First-principles data

crystal	space group	functional	conventional cell volume [Å³]	number of formula units Z
CuCNSe	P63mc	r2SCAN	156.4	2